DFT results

Within r2SCAN+rVV10, the zinc aluminum telluride ZnAl2Te4 [Fd-3m, No. 227] is found to have a bulk over shear modulus of 2.06, a longitudinal sound speed of 4.15 km/s, a transverse sound speed of 2.25 km/s, a mean sound speed of 2.51 km/s, a Debye temperature of 249 K and a minimum lattice thermal conductivity of 0.53 W/(m K).
the barium calcium iron fluoride BaCaFeF7 [P2/c, No. 13] was studied in r2SCAN+U, where its bulk over shear modulus equals 2.45, its longitudinal sound speed equals 4.79 km/s, its transverse sound speed equals 2.46 km/s, its mean sound speed equals 2.76 km/s, its Debye temperature equals 339 K and its minimum lattice thermal conductivity equals 0.92 W/(m K).
intermetallic Sr3CaAu4 [Im-3m, No. 229] was studied in r2SCAN (remark: metallic, and in good metals electrons carry most of the heat), where its bulk over shear modulus equals 2.31, its longitudinal sound speed equals 2.92 km/s, its transverse sound speed equals 1.53 km/s, its mean sound speed equals 1.71 km/s, its Debye temperature equals 171 K and its minimum lattice thermal conductivity equals 0.37 W/(m K).
intermetallic LiMgHgBi [F-43m, No. 216] was studied in r2SCAN, where its bulk over shear modulus equals 1.88, its longitudinal sound speed equals 2.93 km/s, its transverse sound speed equals 1.64 km/s, its mean sound speed equals 1.82 km/s, its Debye temperature equals 191 K and its minimum lattice thermal conductivity equals 0.43 W/(m K).
Within r2SCAN+rVV10, intermetallic Mg10PtBi4 [I4/m, No. 87] is found to have a bulk over shear modulus of 1.67, a longitudinal sound speed of 3.79 km/s, a transverse sound speed of 2.19 km/s, a mean sound speed of 2.43 km/s, a Debye temperature of 243 K and a minimum lattice thermal conductivity of 0.51 W/(m K).
Within r2SCAN+rVV10, the scandium bismuth telluride Sc2BiTe [R3m, No. 160] (remark: metallic, and in good metals electrons carry most of the heat) is found to have a bulk over shear modulus of 1.83, a longitudinal sound speed of 4.09 km/s, a transverse sound speed of 2.30 km/s, a mean sound speed of 2.56 km/s, a Debye temperature of 256 K and a minimum lattice thermal conductivity of 0.55 W/(m K).
intermetallic BaY2Zn6 [P6/mmm, No. 191] was studied in r2SCAN (remark: metallic, and in good metals electrons carry most of the heat), where its bulk over shear modulus equals 2.09, its longitudinal sound speed equals 3.88 km/s, its transverse sound speed equals 2.10 km/s, its mean sound speed equals 2.34 km/s, its Debye temperature equals 249 K and its minimum lattice thermal conductivity equals 0.57 W/(m K).
3R-MoTe2 was studied in r2SCAN+rVV10, where its bulk over shear modulus equals 1.46, its longitudinal sound speed equals 3.15 km/s, its transverse sound speed equals 1.89 km/s, its mean sound speed equals 2.09 km/s, its Debye temperature equals 210 K and its minimum lattice thermal conductivity equals 0.44 W/(m K).
Within r2SCAN, intermetallic Hf5ZnIn4 [P4/mmm, No. 123] (remark: metallic, and in good metals electrons carry most of the heat) is found to have a bulk over shear modulus of 1.92, a longitudinal sound speed of 4.01 km/s, a transverse sound speed of 2.23 km/s, a mean sound speed of 2.48 km/s, a Debye temperature of 269 K and a minimum lattice thermal conductivity of 0.63 W/(m K).
the tungsten molybdenum oxide WMoO6 [P2_1/c, No. 14] was studied in r2SCAN, where its bulk over shear modulus equals 0.62, its longitudinal sound speed equals 4.94 km/s, its transverse sound speed equals 3.53 km/s, its mean sound speed equals 3.83 km/s, its Debye temperature equals 486 K and its minimum lattice thermal conductivity equals 1.2 W/(m K).
AlSeO4F [C2/c, No. 15] was studied in r2SCAN, where its bulk over shear modulus equals 1.70, its longitudinal sound speed equals 6.17 km/s, its transverse sound speed equals 3.54 km/s, its mean sound speed equals 3.94 km/s, its Debye temperature equals 512 K and its minimum lattice thermal conductivity equals 1.4 W/(m K).
the aluminum telluride Al2Te5 [C2/m, No. 12] was studied in r2SCAN+rVV10, where its bulk over shear modulus equals 1.47, its longitudinal sound speed equals 2.74 km/s, its transverse sound speed equals 1.63 km/s, its mean sound speed equals 1.81 km/s, its Debye temperature equals 169 K and its minimum lattice thermal conductivity equals 0.33 W/(m K).
intermetallic LaPdBi [F-43m, No. 216] was studied in r2SCAN+rVV10, where its bulk over shear modulus equals 2.20, its longitudinal sound speed equals 3.73 km/s, its transverse sound speed equals 1.98 km/s, its mean sound speed equals 2.22 km/s, its Debye temperature equals 219 K and its minimum lattice thermal conductivity equals 0.47 W/(m K).
Within r2SCAN, Zr2Ni2Ga [P4/mbm] (remark: metallic, and in good metals electrons carry most of the heat) is found to have a bulk over shear modulus of 2.52, a longitudinal sound speed of 5.43 km/s, a transverse sound speed of 2.77 km/s, a mean sound speed of 3.10 km/s, a Debye temperature of 366 K and a minimum lattice thermal conductivity of 0.96 W/(m K).
Within r2SCAN+U, the cobalt gallium aluminum oxide CoGaAlO4 [P4_1, No. 76] is found to have a bulk over shear modulus of 2.10, a longitudinal sound speed of 8.12 km/s, a transverse sound speed of 4.38 km/s, a mean sound speed of 4.89 km/s, a Debye temperature of 680 K and a minimum lattice thermal conductivity of 2.1 W/(m K).
Ag6ClF7 [R3, No. 146] was studied in r2SCAN, where its bulk over shear modulus equals 6.08, its longitudinal sound speed equals 3.30 km/s, its transverse sound speed equals 1.21 km/s, its mean sound speed equals 1.38 km/s, its Debye temperature equals 164 K and its minimum lattice thermal conductivity equals 0.51 W/(m K).